| Formula | Space group | Functional | Vibrational entropy at 50 K [J/(mol K)] | Vibrational entropy at 100 K [J/(mol K)] | Vibrational entropy at 200 K [J/(mol K)] | Vibrational entropy at 298 K [J/(mol K)] | Vibrational entropy at 600 K [J/(mol K)] | Vibrational entropy at 1000 K [J/(mol K)] |
|---|---|---|---|---|---|---|---|---|
| MgCu<sub>2</sub>Se<sub>2</sub> | R-3m | r2SCAN | 26.5 | 74.0 | 145.0 | 191.5 | 276.5 | 339.5 |
| FeInB<sub>2</sub>O<sub>6</sub> | R-3 | r2SCAN+U | 5 | 27 | 86 | 141 | 271 | 385 |
| Ba2CoF6 | Cmce | r2SCAN+U | 24.3 | 81.9 | 188.1 | 265.5 | 414.0 | 527.4 |
| Sc6Sn2O | P-3m1 | r2SCAN | 19.8 | 81.9 | 194.4 | 274.5 | 424.8 | 538.2 |